DFT results

r²SCAN gives Cr3 Ga1 S5 [P1, #1] a unit cell volume (Z = 2) of 342.5 Å³.
EAM (force field) gives Ag1 Pd3 Ti2 [P4/mmm, #123] a unit cell volume of 98.17 Å³, a number of atoms in the cell of 6 and a volume per atom of 16.36 Å³.
GGA-PBEsol gives Al1 Ga1 P2 [P-4m2, #115] a unit cell volume (4 atoms) of 81.03 Å³.
PET-OMAD-S (machine-learned potential) gives Ga1 In1 S3 [Cm, #8] a unit cell volume (Z = 4) of 420.7 Å³.